{"compound": "CoNi2P", "space_group": "I-4", "method": "r2SCAN+rVV10", "unit cell volume (32 atoms) [Å³]": 334.1}